DFT results

Q: What does r²SCAN+rVV10 with HSE06 band edges give for the point defect Teᵢ in B1 PbTe (defect formation energy minimized over growth conditions) (remark: further charges may be stable)?
A: The formation energy at the VBM for charge state +2 is 1.75 eV, the formation energy at the VBM for charge state +1 is 1.96 eV, the formation energy at the VBM for charge state 0 is 2.13 eV and the formation energy at the VBM for charge state -2 is 4.64 eV.